DFT results

tetragonal BaSc₂TiRu₂Ge [P4/nmm, tetragonal] by r2SCAN meta-GGA => ρ 6.21 g/cc, cohesive energy of the solid 5.18 eV atom⁻¹, total density of states (TDOS) at EF 0.31 per eV per atom
amorphous Co₇₈P₂₂ by r2SCAN meta-GGA (remark: a learned potential made the glass) => mass density 8.051 g/cc, average CN 11.925, average bond distance 2.481 Å, formation energy relative to the pure elements -0.125 eV atom⁻¹
tetragonal NiBe₃O [P4̄m2, tetragonal] by r2SCAN meta-GGA => ρ 4.12 g/cc, cohesive energy of the solid 4.88 eV atom⁻¹, total density of states (TDOS) at EF 0.246 per eV per atom
cubic Cu₂CoO₄ [Fd3̄m, cubic] by r2SCAN+U => ρ 5.90 g/cc, energy above the convex hull of competing phases 81 meV per atom, total density of states (TDOS) at EF 0.03 per eV per atom
La3HgN [Pm-3m] by r2SCAN meta-GGA => ρ 7.89 g/cc, energy above the convex hull of competing phases 31 meV per atom, cohesive energy of the solid 4.32 eV atom⁻¹, total density of states (TDOS) at EF 0.76 per eV per atom
amorphous S₅₆As₂₁Se₁₄Sb₉ by a learned potential => mass density 3.325 g/cc, atomic number density 35.948 atoms/nm³
tetragonal LaV₃O₆ [P4₂, tetragonal] by r2SCAN+U => ρ 5.78 g/cc, energy above the convex hull of competing phases 63 meV per atom
ZrWO5 [P21/c] by r2SCAN+rVV10 => ρ 6.95 g/cc, energy above the convex hull of competing phases 38 meV per atom, cohesive energy of the solid 7.01 eV atom⁻¹
amorphous Se₇₃Si₂₀Ge₇ by r2SCAN+rVV10 (remark: a learned potential made the glass) => mass density 3.613 g/cc, Young's modulus E 12.056 GPa, average CN 2.543, average bond distance 2.319 Å, formation energy relative to the pure elements -0.283 eV atom⁻¹
PbSe2 [P-3m1] by HSE06+D3 => ρ 8.26 g/cc, energy above the convex hull of competing phases 316 meV per atom
tetragonal Cd₄SiGe₃N₈ [P4̄, tetragonal] by HSE06 hybrid DFT => ρ 6.601 g/cc, average distance from each atom to its closest neighbor 1.927 Å, a-axis lattice constant 4.880 Å, cell length c 8.534 Å, ⟨d⟩ from the Cd site to its 4 NNs 2.270 Å
type-VIII clathrate Sn, non-spin-polarized by r2SCAN+rVV10 => ρ 5.16 g/cc, cohesive energy of the solid 3.37 eV atom⁻¹ [measured: Sn (I41/amd): cohesive energy 303 kJ/mol (atomisation enthalpy); Sn (white tin (β, body-centred tetragonal), I41/amd): density 7.3 g/cm³]
monoclinic Ir₂P₃N [P2₁, monoclinic] by HSE06 hybrid DFT => ρ 9.963 g/cc, average distance from each atom to its closest neighbor 2.031 Å, a-axis lattice constant 5.507 Å, unit cell dimension b 5.611 Å, cell length c 5.651 Å, angle β between the conventional lattice vectors a and c 110.3 degrees
amorphous Co₈₇B₁₃ by r2SCAN meta-GGA (remark: a learned potential made the glass) => mass density 8.59 g/cc
monoclinic Ni₂GaS₃ [Cm, monoclinic], Imm2 configuration by r2SCAN meta-GGA => ρ 4.627 g/cc, average distance from each atom to its closest neighbor 2.199 Å
monoclinic Zr₂SiSe₆ [P2₁/c, monoclinic] by r2SCAN+rVV10 => ρ 4.88 g/cc, energy above the convex hull of competing phases 5 meV per atom
paramelaconite (Cu₄O₃) by r2SCAN meta-GGA => ρ 6.06 g/cc, energy above the convex hull of competing phases 13 meV per atom, cohesive energy of the solid 4.09 eV atom⁻¹ [measured: density 6.04 g/cm³ (paramelaconite, tetragonal)]
AgCuHgGeSe4 [I-4] by r2SCAN+rVV10 => ρ 6.47 g/cc, energy above the convex hull of competing phases 12 meV per atom, cohesive energy of the solid 3.12 eV atom⁻¹
amorphous Si₀.₇₂Y₀.₂₈O₀.₅₇N₀.₈₆ by r2SCAN+rVV10 (remark: a learned potential made the glass) => mass density 3.59 g/cc
tetragonal BiCu₃SnS₄ [P4̄2m, tetragonal] by r2SCAN+rVV10 => ρ 5.44 g/cc, energy above the convex hull of competing phases 224 meV per atom, cohesive energy of the solid 3.58 eV atom⁻¹, total density of states (TDOS) at EF 0.10 per eV per atom
cubic TiSi [Pm3̄m, cubic] by r2SCAN meta-GGA => ρ 4.223 g/cc, average distance from each atom to its closest neighbor 2.687 Å, a-axis lattice constant 3.103 Å, ⟨d⟩ from the Ti site to its 8 NNs 2.687 Å [measured: TiSi (Pnma): density 4.21 g/cm³ (X-ray)]
Ta2VO6 [P42/mnm] by r2SCAN meta-GGA => ρ 8.15 g/cc, energy above the convex hull of competing phases -46 meV per atom, cohesive energy of the solid 7.15 eV atom⁻¹
amorphous La₂O₃-Ga₂O₃-WO₃-SiO₂ (molar ratio 37.9:23.4:22.6:16.1) by r2SCAN+rVV10 (remark: a learned potential made the glass) => mass density 5.848 g/cc, Young's modulus E 75.422 GPa, average cation coordination 5.803, average bond distance 2.226 Å, formation energy relative to the pure elements -2.985 eV atom⁻¹
Mg2Be2TiN4 [R-3m] by r2SCAN meta-GGA => ρ 3.68 g/cc, energy above the convex hull of competing phases 3 meV per atom, cohesive energy of the solid 5.24 eV atom⁻¹